Computed values

Calculations on YScIn₂N₄ in P4mm, #99 with DFT (r2SCAN) yield a volume of the unit cell of 103.5 Å³ and a number of formula units Z of 1. Calculations on GeSn₁₁ in P31m, #157 with DFT (r2SCAN) yield a unit-cell volume (Z = 1) of 410.0 Å³. Calculations on α-cesium lead iodide with DFT (r2SCAN) yield a volume of the unit cell of 255.9 Å³ and a number of atoms in the cell of 5. Calculations on Nb₃Ir₅ in I4/mmm, #139 with BEEF-vdW yield a conventional cell volume (16 atoms) of 250.2 Å³. With DFT-PBEsol, we obtain for Sc₂Ni₃Cu₃ in R32, #155 a unit-cell volume (hexagonal axes) of 317.1 Å³ and a number of formula units Z of 3. Calculations on Mn₂AgAuCu₂Al₂ in P4̄m2, #115 with DFT-PBEsol yield a cell volume V of 112.8 Å³, a number of formula units Z of 1 and a volume per atom of 14.10 Å³. Calculations on platinum in Fm3̄m, #225 with DFT (r2SCAN) yield a volume of the conventional unit cell of 61.34 Å³ and a number of atoms in the cell of 4. Calculations on MgLaAg₂Al in I4̄m2, #119 with vdW-DF3-opt2 yield a volume of the unit cell (10 atoms) of 224.1 Å³. Calculations on ScMn₆Ge₆ in P6/mmm, #191 with DFT-PBE yield a volume of the unit cell of 184.2 Å³ and a number of formula units Z of 1. Calculations on CeAcB₁₂ in P4/mmm, #123 with DFT (r2SCAN) yield a unit cell volume of 145.0 Å³ and a number of formula units Z of 1. Calculations on Ta₄VC₅ in C2/m, #12 with MACE-MPA-0 (machine-learned potential) yield a unit-cell volume (Z = 2) of 216.3 Å³. Calculations on Sc3Pd4Ge2Si2 in Immm with DFT (r2SCAN) yield a unit cell volume (Z = 2) of 363.9 Å³ and a volume per atom of 16.54 Å³.